At the DFT (PBEsol) level, tetragonal MgHg2ZnTe4 (P-4m2, No. 115) (uniaxially strained by +1% along [001], zero transverse strain) (remark: doubtful: the gap is so narrow that the bands may be inverted) shows a hole mass (harmonic mean over directions) of 0.079 m_e.
At the DFT (PBEsol) level, Hf3ZrC2N2 (Pmm2) shows a density of states within about 0.2 eV of the Fermi level of 0.189 states/eV per atom.
At the r2SCAN + spin-orbit coupling level, C (R-3m) (remark: The undoped crystal's own electrons and holes change the coefficient by 10 μV/K or more up to 10²⁰ per cm³ at 300 K, up to 10²⁰ at 600 K and up to 10²⁰ at 900 K, and the second set's often at heavier doping and lower temperature too. Those values, of which some even have their sign reversed, hang on the overlap, and on giving electrons and holes the same relaxation time. r2SCAN can close a real gap. HSE06 gives these bands no gap) shows a undoped Seebeck coefficient with scattering by density of states (300 K) of -27 μV/K, a undoped Seebeck coefficient with scattering by density of states (600 K) of -21 μV/K and a undoped Seebeck coefficient with scattering by density of states (900 K) of -14 μV/K.
According to r2SCAN+rVV10, monoclinic K2NaYCl6 (P21/c, No. 14) has an electron mass (along b) of 9.0 m_e, an electron mass (at 14° from the normal to the ab plane) of 15 m_e and an electron mass (at 14° from a) of 26 m_e.
According to r2SCAN + spin-orbit coupling, tetragonal YSc2Fe (P4/mmm, No. 123) has an orbital moments (spins along c, Sc) of -0.003 μB and an orbital moments (spins along a, Sc) of -0.003 μB.
At the HSE06 with spin-orbit coupling where it matters, over all directions level, tetragonal BaAu2O4 (I41/a, No. 88) shows an electron effective mass of 5.42 electron masses.
At the r2SCAN meta-GGA level, Nb2FePtSn2 (I-42d) shows a hole Frohlich coupling of 0.477, a hole polaron binding of 16 meV, a hole polaron mass of 1.6 m_e and a mean longitudinal polar phonon of 33 meV.
According to r2SCAN meta-GGA, hexagonal Sc3Ru3GeP2 (P-62m, No. 189) has a quadrupole coupling size (Ru) of 42.6 MHz, a highest NQR line (Ru) of 12.2 MHz, a field gradient Vzz (Ge) of -3.77 ×10²¹ V/m², a field gradient's asymmetry (Ge) of 0.00, a quadrupole coupling size (Ge) of 17.9 MHz and a highest NQR line (Ge) of 2.98 MHz.
According to the study of adsorption in HSE06+D4 (starting from r2SCAN+rVV10's structures), the (0001) surface of Sn2Sb2Te5 (P-3m1) has an adsorption energy of O by HSE06+D4 of 1.87 eV, an adsorption energy of S by HSE06+D4 of 0.64 eV and an adsorption energy of O less that of S by HSE06+D4 of 1.229 eV.
According to r2SCAN meta-GGA, monoclinic Ti2TaW2Mo4 (C2/m, No. 12) has an interband ε2 (3 eV) of 22 and an interband ε2 (5 eV) of 20.
At the DD-RSH-CAM with spin-orbit coupling level, wurtz-stannite Cu2MgSiS4 shows a calculated excess of the least direct gap over the band gap by DD-RSH-CAM of 0.00 eV.
According to r2SCAN meta-GGA, tetragonal Y5AgAl2 (I4/mcm, No. 140) has a field gradient Vzz (Ag) of -2.50 ×10²¹ V/m², a field gradient's asymmetry (Ag) of 0.00, a field gradient Vzz (Al) of 0.71 ×10²¹ V/m², a field gradient's asymmetry (Al) of 0.85, a quadrupole coupling size (Al) of 2.50 MHz and a highest NQR line (Al) of 0.678 MHz.
According to r2SCAN meta-GGA, the 119Sn Mössbauer spectrum of tetragonal ScPd12Sn3 (P4/mmm, No. 123) has a mean isomer shift against CaSnO3 or SnO2 of 1.72 mm/s.
At the r2SCAN meta-GGA level, CaNi2Al3 (P6/mmm) shows an absorption of a small sphere in water (400 to 700 nm) of 24 μm²/μm³ and an absorption of a small sphere in water (700 to 1350 nm) of 4.8 μm²/μm³.
At the r2SCAN meta-GGA level, trigonal MgAs2O6 (P-31m, No. 162) (temperature: 300, grain: 20) shows a lattice thermal conductivity along c at 300 K by the Boltzmann equation in r2SCAN of 9.38 W/(m K).
According to r2SCAN meta-GGA, monoclinic MgSc2Ta3N6 (C2/m, No. 12) has a field gradient Vzz (Mg) of -0.59 ×10²¹ V/m², a field gradient's asymmetry (Mg) of 0.03, a quadrupole coupling size (Mg) of 2.83 MHz, a highest NQR line (Mg) of 0.849 MHz, a field gradient Vzz (Sc) of 0.54 ×10²¹ V/m² and a field gradient's asymmetry (Sc) of 0.33.
At the r2SCAN meta-GGA level, orthorhombic Cs2Ag2SiC3 (Pmm2, No. 25) (remark: doubtful: the cell and its end members may not have kept one structure) shows an energy of mixing from CsAgC2 and CsAgSi2 in the P42/mmc structure of 140.0 meV/atom.
According to r2SCAN + spin-orbit coupling, tetragonal BaAl2Te4 (P4/nbm, No. 125) has a undoped Seebeck coefficient (900 K) of -510 μV/K.
According to r2SCAN meta-GGA, monoclinic Na2TiTe3O12 (C2/m, No. 12) has a volume of 14.4 Å³ per atom.
According to r2SCAN with HSE06 band edges, Li on Be's site in Ag2BeGeS4 (I-4) (in the growth that favours it most) has a formation energy with Fermi level at valence band top (charge 0) of 1.18 eV and a formation energy with Fermi level at valence band top (charge -1) of 1.38 eV.
At the r2SCAN+U and HSE06 level, orthorhombic La3MoO7 (P212121, No. 19) (remark: signs depend on the cell's orientation) shows a piezoelectric strain coefficient (d14) of 0.9 pC/N, a piezoelectric strain coefficient (d25) of -2.9 pC/N and a piezoelectric strain coefficient (d36) of 3.5 pC/N.
According to r2SCAN meta-GGA, interstitial H in Zr6N5 (C2/m) has a binding energy of one added H atom of 0.39 eV, a volume that one added H atom takes up of -0.5 Å³ and a change of the cell's net moment with one H atom added of 0.00 μB.
According to r2SCAN meta-GGA, edgarbaileyite (Hg6Si2O7) has an energy above hull of 0.0 meV/atom, a cohesive energy of 3.54 eV/atom, a density of 8.90 g/cm³ and a formation energy with spin-orbit coupling of -1.408 eV/atom. Experimentally, it has a density of 9.11 g/cm³ (edgarbaileyite, calculated from cell data, X-ray cell).
According to r2SCAN meta-GGA, Ti–Ta–B metallic glass (51 at.% Ti, 11 at.% Ta and 38 at.% B) (remark: a learned potential made the glass) has a density of 6.279 g/cm³ and a formation energy of -0.368 eV/atom.